Computed values

Q: What does r2SCAN meta-GGA give for monoclinic Cu2ZnSiTe3S in Cm, #8 (at 300 K)?
A: The frequency below which heat is carried in 100 nm grains (50%) is 46 cm-1 and the frequency below which heat is carried in 100 nm grains (90%) is 85 cm-1.

Q: What does r2SCAN meta-GGA give for orthorhombic SrTm2O4 in Pnma, #62 (at 300 K)?
A: The frequency below which heat is carried in 100 nm grains (50%) is 86 cm-1 and the frequency below which heat is carried in 100 nm grains (90%) is 163 cm-1.

Q: What does r2SCAN meta-GGA give for orthorhombic BiAl2SbO8 in Cmmm, #65 (at 300 K)?
A: The frequency below which heat is carried in 100 nm grains (50%) is 132 cm-1 and the frequency below which heat is carried in 100 nm grains (90%) is 316 cm-1.

Task: estimate the r2SCAN meta-GGA result for orthorhombic Ba3MgGeN4 in Pnna, #52 (at 600 K).
Answer: frequency below which heat is carried in 100 nm grains (50%) 57 cm-1 and frequency below which heat is carried in 100 nm grains (90%) 365 cm-1

Task: estimate the r2SCAN meta-GGA result for Ca2P2S6 in P21/c (at 600 K).
Answer: frequency below which heat is carried in 100 nm grains (50%) 48 cm-1 and frequency below which heat is carried in 100 nm grains (90%) 140 cm-1

Q: What does r²SCAN+rVV10 give for monoclinic BaRuCl6 in C2/c, #15 (at 300 K)?
A: The frequency below which heat is carried in 100 nm grains (50%) is 30 cm-1 and the frequency below which heat is carried in 100 nm grains (90%) is 68 cm-1.

Q: What does r2SCAN meta-GGA give for rhombohedral Ba3YIrO6 in R-3c, #167 (at 600 K)?
A: The frequency below which heat is carried in 100 nm grains (50%) is 68 cm-1 and the frequency below which heat is carried in 100 nm grains (90%) is 212 cm-1.

Task: estimate the r2SCAN meta-GGA result for Cu2BS3 in Cc (at 300 K).
Answer: frequency below which heat is carried in 100 nm grains (50%) 64 cm-1 and frequency below which heat is carried in 100 nm grains (90%) 95 cm-1

Q: What does r²SCAN+U give for K4MnMo4O15 in P-3 (at 300 K)?
A: The frequency below which heat is carried in 100 nm grains (50%) is 35 cm-1 and the frequency below which heat is carried in 100 nm grains (90%) is 156 cm-1.

Q: What does r²SCAN+rVV10 give for tetragonal CuAlSnSe4 in I-4, #82 (at 600 K)?
A: The frequency below which heat is carried in 100 nm grains (50%) is 39 cm-1 and the frequency below which heat is carried in 100 nm grains (90%) is 67 cm-1.

Task: estimate the r²SCAN+U result for monoclinic LaNiTeO6 in C2, #5 (at 300 K).
Answer: frequency below which heat is carried in 100 nm grains (50%) 77 cm-1 and frequency below which heat is carried in 100 nm grains (90%) 270 cm-1

Task: estimate the r2SCAN meta-GGA result for aluminogermanate sodalite Li4Al3Ge3O12Cl (at 600 K).
Answer: frequency below which heat is carried in 100 nm grains (50%) 60 cm-1 and frequency below which heat is carried in 100 nm grains (90%) 128 cm-1

Task: estimate the r²SCAN+U result for hexagonal Mn3TiO8 in P63mc, #186 (at 300 K).
Answer: frequency below which heat is carried in 100 nm grains (50%) 111 cm-1 and frequency below which heat is carried in 100 nm grains (90%) 244 cm-1

Task: estimate the r2SCAN meta-GGA result for monoclinic platinum pyrophosphate in P21/c, #14 (at 600 K).
Answer: frequency below which heat is carried in 100 nm grains (50%) 59 cm-1 and frequency below which heat is carried in 100 nm grains (90%) 174 cm-1

Task: estimate the r²SCAN+U result for orthorhombic Mg2NiO3 in Immm, #71 (at 300 K).
Answer: frequency below which heat is carried in 100 nm grains (50%) 174 cm-1 and frequency below which heat is carried in 100 nm grains (90%) 400 cm-1

Task: estimate the r2SCAN meta-GGA result for orthorhombic Ca5TaN5 in Pbcm, #57 (at 600 K).
Answer: frequency below which heat is carried in 100 nm grains (50%) 71 cm-1 and frequency below which heat is carried in 100 nm grains (90%) 220 cm-1

Q: What does r2SCAN meta-GGA give for hexagonal strontium sulfate in P6422, #181 (at 300 K)?
A: The frequency below which heat is carried in 100 nm grains (90%) is 144 cm-1.

Task: estimate the r2SCAN meta-GGA result for SrLaAl3O7 in Cmm2 (at 600 K).
Answer: frequency below which heat is carried in 100 nm grains (50%) 66 cm-1 and frequency below which heat is carried in 100 nm grains (90%) 442 cm-1

Q: What does r2SCAN meta-GGA give for trigonal AgAsSeO6 in P312, #149 (at 600 K)?
A: The frequency below which heat is carried in 100 nm grains (50%) is 195 cm-1 and the frequency below which heat is carried in 100 nm grains (90%) is 435 cm-1.

Task: estimate the r²SCAN+U result for orthorhombic Mn3SiO4F2 in Pnma, #62 (at 600 K).
Answer: frequency below which heat is carried in 100 nm grains (50%) 66 cm-1 and frequency below which heat is carried in 100 nm grains (90%) 240 cm-1

Task: estimate the r²SCAN+U+rVV10 result for monoclinic CsTi2Cl7 in P21/m, #11 (at 600 K).
Answer: frequency below which heat is carried in 100 nm grains (50%) 35 cm-1 and frequency below which heat is carried in 100 nm grains (90%) 299 cm-1

Q: What does r2SCAN meta-GGA give for tetragonal Ti2Pt2InSb in I-42d, #122 (at 300 K)?
A: The frequency below which heat is carried in 100 nm grains (50%) is 66 cm-1 and the frequency below which heat is carried in 100 nm grains (90%) is 149 cm-1.

Q: What does r2SCAN meta-GGA give for NaCdPO4 in Pnma (at 300 K)?
A: The frequency below which heat is carried in 100 nm grains (50%) is 64 cm-1 and the frequency below which heat is carried in 100 nm grains (90%) is 177 cm-1.

Q: What does r2SCAN meta-GGA give for orthorhombic LiMgVO4 in Cmcm, #63 (at 300 K)?
A: The frequency below which heat is carried in 100 nm grains (50%) is 121 cm-1 and the frequency below which heat is carried in 100 nm grains (90%) is 272 cm-1.

Q: What does r2SCAN meta-GGA give for beta-calcium tetraborate (at 600 K)?
A: The frequency below which heat is carried in 100 nm grains (50%) is 269 cm-1 and the frequency below which heat is carried in 100 nm grains (90%) is 737 cm-1.

Q: What does r2SCAN meta-GGA give for orthorhombic perovskite sodium tantalate in Pnma, #62 (at 600 K)?
A: The frequency below which heat is carried in 100 nm grains (50%) is 95 cm-1 and the frequency below which heat is carried in 100 nm grains (90%) is 379 cm-1.

Task: estimate the r2SCAN meta-GGA result for CaZnZr2N4 in Cmcm (at 300 K).
Answer: frequency below which heat is carried in 100 nm grains (50%) 143 cm-1 and frequency below which heat is carried in 100 nm grains (90%) 374 cm-1

Task: estimate the r2SCAN meta-GGA result for orthorhombic Sr3BCNCl2 in Pnma, #62 (at 300 K).
Answer: frequency below which heat is carried in 100 nm grains (50%) 71 cm-1 and frequency below which heat is carried in 100 nm grains (90%) 211 cm-1

Q: What does r²SCAN+U give for monoclinic Ca2CoNbO6 in P21/c, #14 (at 600 K)?
A: The frequency below which heat is carried in 100 nm grains (50%) is 98 cm-1 and the frequency below which heat is carried in 100 nm grains (90%) is 345 cm-1.

Task: estimate the r2SCAN meta-GGA result for orthorhombic IrPTe in Pbca, #61 (at 600 K).
Answer: frequency below which heat is carried in 100 nm grains (50%) 87 cm-1 and frequency below which heat is carried in 100 nm grains (90%) 136 cm-1

Task: estimate the r2SCAN meta-GGA result for beta-Y2NCl3 (at 300 K).
Answer: frequency below which heat is carried in 100 nm grains (50%) 68 cm-1 and frequency below which heat is carried in 100 nm grains (90%) 184 cm-1

Q: What does r²SCAN+U give for monoclinic Mg2Ta2VO8 in C2/c, #15 (at 300 K)?
A: The frequency below which heat is carried in 100 nm grains (50%) is 71 cm-1 and the frequency below which heat is carried in 100 nm grains (90%) is 310 cm-1.